DFT results

amorphous Hf59Zr21Y20 oxide was studied in r2SCAN meta-GGA (remark: a learned potential made the glass), where its εs equals 19.524. Within r²SCAN with HSE06 band edges, S on O's site in Hg2P2O7·2H2O (P-1) (site 2i at 0.16 0.76 0.02) (remark: further charges may be stable) is found to have a ZPL (e⁻ capture at q = +1) of 2.89 eV, a relaxation energy E_rel (electron capture, initial charge +1) of 1.09 eV, an average phonon energy for electron capture in charge state +1 of 60 meV, a classical CC-diagram barrier to nonradiative electron trapping by a defect of charge +1 of 0.75 eV, a PL band maximum ħω_max for radiative capture of a CBM electron in charge state +1 of 1.80 eV and an emission FWHM at 300 K for electron capture in charge state +1 of 0.66 eV.